Calculated properties

PBEsol+D3 run on LuInI6 (C2), sheet, 2 layers finished: me* = 0.84 m_0
DFT-r2SCAN run on NbVW14 (Cmmm) finished: ħω_p (intraband, unscreened) = 6.79 eV, smallest principal value of unscreened ħω_p = 6.71 eV, lowest plasmon energy ħω_pl = 15.82 eV, plasmonic quality factor −ε1/ε2 at 633 nm = 0.01, opaque-surface solar absorptance α_sol = 38 %, T_vis of a 10 nm film = 19 %
r2SCAN+rVV10 run on triclinic C8H26Br6O4S4Te (P-1) finished: me* = 3.60 m_0
DFT-r2SCAN run on CaY4Zn5 (P4/mmm) finished: real part of the relative permittivity at 633 nm = 0.96, absorptive part ε2 of the complex permittivity for 633 nm light = 16
r2SCAN shifted to the HSE06 gap run on cubic Ra2GdNbO6 (Fm-3m) finished: refractive index n (λ → ∞) = 2.08, electronic contribution to the dielectric constant = 4.34, index of refraction at 589 nm = 2.13, V-number = 31, threshold energy for direct absorption of 1 per micrometer = 4.44 eV, calculated absorption threshold measured from the band-gap energy = 0.03 eV
DFT-r2SCAN run on monoclinic CaSnGe2O6 (C2/c) finished: Sn 5s electron count per atom (filled states) = 1.6, mean energy of the filled tin 5s states measured from the valence band edge = -4.01 eV, Sn 5p electron count per atom (filled states) = 1.1, mean energy of the filled tin 5p states measured from the valence band edge = -3.94 eV, Ge 4s electron count per atom (filled states) = 0.5, mean energy of the filled germanium 4s states measured from the valence band edge = -9.15 eV
DFT-r2SCAN run on trigonal VMn3Ga2C2 (P3m1) finished: d ln M/d ln V = 0.71, B = 160 GPa
DFT-r2SCAN run on hexagonal TiPdGe (P-62m) finished: C11 = 249 GPa, C12 = 116 GPa, C13 = 133 GPa, C33 = 207 GPa, C44 = 83.2 GPa